Ba2AlTaO6 (P63/mmc) / HSE06 / calculated band gap: 3.69 eV